First-principles data

DFT (PBEsol) run on ordered Na1.5Li1.5Sb [P-6m2] (remark: doubtful: the cell and its end members may not have kept one structure) finished: ΔE_mix vs. P63/mmc Na3Sb and P63/mmc Li3Sb = 59.43 meV per atom